formula, symmetry, theory, fraction of hole scattering due to polar phonons in the pure crystal at 600 K [%], "best-to-worst-axis S²σ ratio at 600 K from AMSET, at the hole concentration that maximises the best-axis S²σ", maximum p-type power factor along the best axis at 600 K from AMSET [μW/(cm K²)], p-type conductivity at p = 10¹⁹ cm⁻³ and 600 K (AMSET) [S/cm], μ_p from AMSET at 600 K and 10¹⁹ holes/cm³ [cm2/V·s]
Te2Se3Br, P-1, "AMSET without the carriers' screening of phonons (r2SCAN's bands fitted to HSE06's, with spin-orbit coupling)", 91, 26.5, 8.9, 6, 4